Fe3Pd5 (Cmmm) by DFT-PBEsol → average transport spin polarization P (phonon scattering only) 93 %, maximum spin polarization of the phonon-limited current over all directions 95 %, magnitude of the average transport spin polarization (electron–phonon scattering only) 93 %, minimum eigenvalue of the electron-phonon resistivity tensor ρ_e-ph at 300 K 2.70 μΩ·cm
B2 iron rhodium (Pm-3m) by DFT-PBEsol → average transport spin polarization P (phonon scattering only) 93 %, maximum spin polarization of the phonon-limited current over all directions 93 %, magnitude of the average transport spin polarization (electron–phonon scattering only) 93 %, minimum eigenvalue of the electron-phonon resistivity tensor ρ_e-ph at 300 K 3.41 μΩ·cm